Mn2Co3Si in P-3m1 was studied in DFT (r2SCAN), where its M_tot per f.u. equals 9.0 Bohr magnetons.
rhombohedral ZnGa₄Sb₄Te in R3m was studied in r2SCAN+rVV10, where its magnetic moment per formula unit equals 0.00 μB.
cubic LuV₄Cu₃O₁₂ in Im-3 was studied in DFT (PBEsol) (remark: another spin order may be lower), where its net magnetic moment equals 0.61 μB per formula unit.
monoclinic Pb₂Mn₂S₃Te in Pm was studied in HSEsol, where its net moment per formula unit equals 0.00 μB.